First-principles data

ScZr3N (space group Pm-3m)
functional: r2SCAN
ρ_calc: 5.80 g/cm^3
E_compound − E_competing phases: 105 meV per atom
crystal binding energy relative to isolated atoms: 5.95 eV per atom
density of states at the Fermi energy: 0.89 per eV per atom

Ti3WMo2B4 (space group Amm2)
functional: r2SCAN
ρ_calc: 8.27 g/cm^3
E_compound − E_competing phases: 37 meV per atom
crystal binding energy relative to isolated atoms: 6.50 eV per atom
density of states at the Fermi energy: 0.34 per eV per atom

a-FeCoMoB (atomic ratio Fe:Co:Mo:B = 55:22:10:13)
functional: r2SCAN
remark: a learned potential made the glass
density d: 8.04 g/cm^3

NdNi4In (space group F-43m, No. 216)
functional: r2SCAN
ρ_calc: 9.23 g/cm^3
E_compound − E_competing phases: 18 meV per atom
density of states at the Fermi energy: 0.61 per eV per atom

HfScNb2 (space group Cmm2, No. 35)
functional: r2SCAN
ρ_calc: 8.297 g/cm^3
⟨dNN⟩: 2.811 angstrom
unit cell dimension a: 3.402 angstrom
lattice parameter b: 5.010 angstrom
length of lattice vector c: 9.611 angstrom
average distance between Sc and its 14 nearest neighbours: 3.270 angstrom

Pt3Ga (space group P1, No. 1), NSP calculation
functional: r2SCAN
ρ_calc: 17.86 g/cm^3
crystal binding energy relative to isolated atoms: 5.33 eV per atom
density of states at the Fermi energy: 0.546 per eV per atom

NiAu2 (space group I4/mmm, No. 139)
functional: r2SCAN
ρ_calc: 16.4 g/cm^3

γ-AgI
functional: r2SCAN+rVV10
ρ_calc: 5.59 g/cm^3
E_compound − E_competing phases: 20 meV per atom
crystal binding energy relative to isolated atoms: 2.54 eV per atom
measured: density 5.67 g/cm³ (sphalerite); AgI (phase not stated): cohesive energy 453.23 kJ/mol (enthalpy of atomisation at 298.15 K)